| crystal | symmetry | functional | result |
|---|---|---|---|
| 2H beta-gallium(II) selenide | - | LDA | volume of the unit cell 187.0 Å³; number of formula units Z 4 |
| Ti₆CoAu | I4/mmm | r2SCAN+rVV10 | unit-cell volume 252.5 Å³; number of formula units Z 2 |
| SeO₃ (selenium trioxide) | P2₁/c | optPBE-vdW | volume of the unit cell (16 atoms) 246.3 Å³ |
| NbV₃Pd₈ | Pmmm | r2SCAN | cell volume V (Z = 1) 177.0 Å³ |
| YPb₂NbO₆ | P4/mmm | r2SCAN | unit cell volume 147.2 Å³; number of atoms in the cell 10; volume per atom 14.72 Å³ |
| WMo₄N₃ | P-6m2 | r2SCAN | volume of the conventional unit cell (8 atoms) 92.16 Å³ |
| Ti₈Fe₃Ag | P4/mmm | EAM (force field) | conventional cell volume (12 atoms) 190.9 Å³ |
| TiWCrCo₃SnGe₂ | Pmn2₁ | r2SCAN | conventional cell volume (Z = 2) 272.9 Å³ |
| YRhAuIn | Pmmm | r2SCAN | conventional cell volume 78.52 Å³; number of atoms in the cell 4 |
| Al4S4IClBr2 | P1 | HSE06+D3 | conventional cell volume (12 atoms) 345.0 Å³ |
| ScAg₂Mg | Fm-3m | PET-OMAD-S (machine-learned potential) | unit cell volume 294.5 Å³; number of atoms in the cell 16 |
| SnPAs2 | R3m | r2SCAN+rVV10 | cell volume V (hexagonal axes) 273.2 Å³; number of formula units Z 3; volume per atom 22.77 Å³ |
| K₂Li₃MnO₄ | I4₁/acd | r2SCAN+U | unit-cell volume (80 atoms) 1077 Å³; volume per atom 13.46 Å³ |
| TaPtS₂Se₂ | C2/m | rVV10 | unit cell volume (Z = 2) 266.9 Å³; volume per atom 22.24 Å³ |
| K₂TaNbO₆ | Imm2 | r2SCAN | unit cell volume (20 atoms) 256.9 Å³ |
| rhombohedral cesium germanium tribromide | R3m | PBEsol | conventional cell volume (hexagonal axes) 504.8 Å³; number of atoms in the cell 15 |